{"formula": "BaCr5S8", "sg": "C2/m", "xc": "r2SCAN", "normalized volume derivative of the magnetic moment, (V/M)(dM/dV)": 0.35, "hydrostatic bulk modulus [GPa]": 69.5}
{"formula": "Co2PS3", "sg": "P21", "xc": "r2SCAN", "normalized volume derivative of the magnetic moment, (V/M)(dM/dV)": 1.05, "hydrostatic bulk modulus [GPa]": 134}
{"formula": "CoY4Te", "sg": "Pnma", "xc": "r2SCAN", "normalized volume derivative of the magnetic moment, (V/M)(dM/dV)": 1.55, "hydrostatic bulk modulus [GPa]": 54.2}
{"formula": "NiFe4", "sg": "Fmmm", "xc": "r2SCAN", "normalized volume derivative of the magnetic moment, (V/M)(dM/dV)": 0.43, "hydrostatic bulk modulus [GPa]": 192, "experiment": "Fe0.8Ni0.2 (alloy, ε (hcp), P63/mmc): bulk modulus = 171.8 GPa (high-pressure phase, extrapolated to zero pressure, diamond-anvil XRD)"}
{"formula": "MnCo3", "sg": "P4/mmm", "xc": "r2SCAN", "normalized volume derivative of the magnetic moment, (V/M)(dM/dV)": 0.46, "hydrostatic bulk modulus [GPa]": 173}
{"formula": "Ti2CoRh", "sg": "P4/mmm", "xc": "r2SCAN", "normalized volume derivative of the magnetic moment, (V/M)(dM/dV)": 1.60, "hydrostatic bulk modulus [GPa]": 184}
{"formula": "RuNi4Hf", "sg": "F-43m", "xc": "r2SCAN", "normalized volume derivative of the magnetic moment, (V/M)(dM/dV)": 2.11, "hydrostatic bulk modulus [GPa]": 215}
{"formula": "CoFe3La2Si4", "sg": "P-4m2", "xc": "r2SCAN", "normalized volume derivative of the magnetic moment, (V/M)(dM/dV)": 1.55, "hydrostatic bulk modulus [GPa]": 99.2}
{"formula": "RhZnMgO4", "sg": "Imma", "xc": "r2SCAN", "normalized volume derivative of the magnetic moment, (V/M)(dM/dV)": 0.65}
{"formula": "Zn5Mn3", "sg": "Cmmm", "xc": "r2SCAN", "normalized volume derivative of the magnetic moment, (V/M)(dM/dV)": 0.63, "hydrostatic bulk modulus [GPa]": 91.3}
{"formula": "LaBaF6", "sg": "P-1", "xc": "r2SCAN", "normalized volume derivative of the magnetic moment, (V/M)(dM/dV)": 0.01, "hydrostatic bulk modulus [GPa]": 55.3}
{"formula": "PtFe2Ge", "sg": "P4/mmm", "xc": "r2SCAN", "normalized volume derivative of the magnetic moment, (V/M)(dM/dV)": 0.67, "hydrostatic bulk modulus [GPa]": 169}